crystal, symmetry, theory, N_5d(EF) of La in states/(eV·La atom), N_4f(EF) of La in states/(eV·La atom), N_4d(EF) of Rh in states/(eV·Rh atom), N_3p(EF) of Al in states/(eV·Al atom)
LaRhAl6, P4/mmm, DFT-r2SCAN, 0.37, 0.091, 0.23, 0.22